Computed values

Formula; Symmetry; System; Functional; Remark; Result
Ba2Ti2Te5; P21/m; -; DFT (r2SCAN); the magnetic order is undecided; magnetic moment per atom 0.2 μB/atom
BaCoRhGe2; I-4m2; -; DFT-PBEsol; -; "elastic tensor component C33 70.11 GPa; elastic tensor component C44 53.63 GPa; polycrystalline Poisson's ratio ν (Hill average) 0.252; vL (polycrystal) 4.181 km/s; transverse elastic wave velocity in the polycrystal 2.407 km/s; elastic Debye temperature θD 293.8 K"
LiBa3RuNb4O15; Pmc21; -; DFT (r2SCAN); the magnetic order is undecided; "maximum local magnetic moment 0.62 μ_B; magnitude of the spin polarisation P at the Fermi energy 66 %"
ZnSnAs2; R3m; -; r2SCAN+rVV10; -; "Zn 3d PDOS per atom integrated over occupied states 10; Zn 3d-band center vs. EF (occupied states) -7.15 eV; Sn 5s PDOS per atom integrated over occupied states 1.3; Sn 5s-band center vs. EF (occupied states) -8.46 eV; Sn 5p PDOS per atom integrated over occupied states 2.2; As 4s PDOS per atom integrated over occupied states 1.7"
Sr-åkermanite (Sr2MgSi2O7); P-421m; -; DFT (r2SCAN); -; calculated lowest direct bandgap 5.54 eV
LiCoGa5; P4/mmm; -; DFT (r2SCAN); -; resistivity × MFP, worst axis 13.4 ×10⁻¹⁶ Ω m²
NASICON-type NaHf2(AsO4)3; -; vacancy on the oxygen sublattice, on the 36f position with (x, y, z) = (0.01, 0.19, 0.19); hybrid DFT (HSE06); further charges may be stable; "E(2+/0) - E_VBM 1.99 eV; E_CBM - E(2+/0) 4.20 eV"
SrIrSb2; Immm; -; r2SCAN+rVV10; -; "mean Sr Bader volume 18.7 Å³; mean Ir Bader volume 25.3 Å³; mean Sb Bader volume 27.3 Å³"
Mg2Rh4Ga3; C2/m; -; DFT (r2SCAN); -; "reflectance at 450 nm 48 %; reflectance at 550 nm 52 %; reflectance at 633 nm 51 %; reflectance at 650 nm 51 %"
Mg2ZnRuO6; R3; at 600 K; DFT (r2SCAN); -; "a-axis phonon thermal conductivity κph 1.8 W/m-K; κL along b 1.8 W/m-K; lattice part of the thermal conductivity along c 1.6 W/m-K"
UCo3; R-3m; under biaxial strain of +4.5% in the (0001) plane, other dimensions fixed; CHGNet 0.3.0 (machine-learned potential); -; "strain energy Es 51.22 meV/atom; mean in-plane stress (negative in compression) 12.23 GPa"
Ba4Mn3O10; Cmce; -; r2SCAN+U; -; "calculated lowest direct bandgap 2.45 eV; calculated Eg^SOC 2.44 eV"
AgZnF5; P-1; -; DFT (r2SCAN); -; "ΔE_hull 67 meV/atom; E_coh per atom 2.97 eV/atom; ρ_calc 4.69 g/cm³"
Co2IrNi3Ga2; P-4m2; +0.75% biaxial strain parallel to (001); AM05; -; magnetic moment per atom 0.5 μB/atom
Nb3Te0.5Pb0.5; Pm-3n; random mixed crystal; DFT (r2SCAN); -; ΔEf -0.1 eV/atom
nickeline (NiAs); P63/mmc; (10-10) slab; RPBE; -; hydrogen adsorption energy calculated with the RPBE functional 0.13 eV
Nb4TaMo; P-3m1; -; SG4; -; V/N 17 A^3/atom
InS; I4/mmm; -; r2SCAN + spin-orbit coupling; The undoped crystal's own electrons and holes change the coefficient by 10 μV/K or more up to 10¹⁹ per cm³ at 600 K and up to 10²⁰ at 900 K, and the second set's often at heavier doping and lower temperature too. Those values, of which some even have their sign reversed, hang on the gap, and on giving electrons and holes the same relaxation time. r2SCAN usually makes a gap too narrow. HSE06 gives these bands a gap of 0.63 eV; "intrinsic a-axis conductivity normalised by the relaxation time τ at room temperature 0.0074 ×10¹⁸ per Ω m s; intrinsic a-axis conductivity normalised by the relaxation time τ at 600 K 0.38 ×10¹⁸ per Ω m s; intrinsic a-axis conductivity normalised by the relaxation time τ at 900 K 1.8 ×10¹⁸ per Ω m s; intrinsic c-axis conductivity per unit relaxation time (σc/τ) at room temperature 0.012 ×10¹⁸ per Ω m s; intrinsic c-axis conductivity per unit relaxation time (σc/τ) at T = 600 K 0.61 ×10¹⁸ per Ω m s; intrinsic c-axis conductivity per unit relaxation time (σc/τ) at T = 900 K 2.9 ×10¹⁸ per Ω m s"
K2BaPuO4; P2/m; -; DFT (r2SCAN); -; "me* at 10° from a 1.2 m_0; me*[010] 2.5 m_0; me* (10° from c*) 5.2 m_0"
TiP2Se6; R3; for T = 600 K; r2SCAN+rVV10; -; "size of cubic forces relative to harmonic forces in per cent for classical thermal motion 24; Γ_4ph as a percentage of Γ_total for heat-carrying phonons 11; wave-like tunneling share of κL in percent 5"
La3Ag2Ga7; R-3m; -; DFT (r2SCAN); -; "intraband plasma frequency 3.54 eV; rms electron group velocity at EF 5.21 ×10⁵ m/s; bulk resistivity × electron mean free path 23.1 ×10⁻¹⁶ Ω m²; minimum plasma frequency 3.12 eV; highest plasma frequency ωp in any direction 3.73 eV; electrical resistivity times electron mean free path (ρ·λ) for transport along the best axis 20.6 ×10⁻¹⁶ Ω m²"
K2GeSeTe; P21/m; -; DFT (r2SCAN); -; "lowest Γ-point phonon frequency excluding acoustic modes (imaginary reported as negative) 19.65 cm^-1; mean high-frequency relative permittivity 5.642; mean long-wavelength refractive index 2.375"
Ba3In2Sb4; Pnnm; -; r2SCAN+rVV10; -; "bulk/shear modulus ratio 1.73; longitudinal sound velocity vL 3.23 km/s; transverse speed of sound 1.85 km/s; average elastic wave velocity vm 2.06 km/s; Debye temperature 182 K; minimum lattice contribution to the thermal conductivity 0.34 W/m-K"
Hf3NbC2Si2; P3m1; -; DFT (LDA); -; DOS within ~0.4 eV of EF 0.411 states/eV per atom
La2CuGa4Al3; P-4m2; -; DFT (r2SCAN); -; resistivity × MFP, worst axis 53.3 ×10⁻¹⁶ Ω m²
GdSn3; Pm-3m; -; MACE-MPA-0 (machine-learned potential); not the ground state; "Hill shear modulus 20.72 GPa; Young's modulus (Voigt–Reuss–Hill average) 55.98 GPa; elastic tensor component C11 76.44 GPa; elastic tensor component C12 55.71 GPa; elastic tensor component C44 32.84 GPa; polycrystalline Poisson's ratio ν (Hill average) 0.351"
YMgRh4; F-43m; -; DFT (r2SCAN); -; "EFG tensor eigenvalue Vzz for Y 0.00 ×10²¹ V/m²; EFG tensor eigenvalue Vzz for Mg 0.00 ×10²¹ V/m²; EFG tensor eigenvalue Vzz for Rh -1.63 ×10²¹ V/m²; quadrupole asymmetry parameter for rhodium 0.00"
AuInS; P21/c; -; HSE06 + spin-orbit coupling; -; intrinsic S at T = 900 K (DOS scattering model) -271 μV/K
HgCdPo2; Pnma; -; HSE06+D3; -; ΔEf -0.1 eV/atom
Mg2CuAlS4; I-42m; -; DFT (r2SCAN); -; "ρ_calc 2.720 g/cm³; average nearest-neighbour interatomic distance 2.316 Å; lattice parameter a 5.472 Å; lattice constant c 10.90 Å; avg. NN distance at the S site (4 neighbors) 2.368 Å"
SrHgAsI; R-3m; -; r2SCAN+D3(BJ); -; lowest Γ-point phonon frequency excluding acoustic modes (imaginary reported as negative) 15.75 cm^-1
Zn2TaN3; Cmc21; sulfur at an interstitial site; r2SCAN, against HSE06's band edges; -; "donor energy level below the bottom of the conduction band 2.23 eV; acceptor ionization energy 2.76 eV; deepest defect level measured from the nearest band edge 1.27 eV"